First-principles data

NbW [Pm-3m, #221] by DFT-PBE → volume of the unit cell (Z = 1) 33.89 Å³, volume per atom 16.94 Å³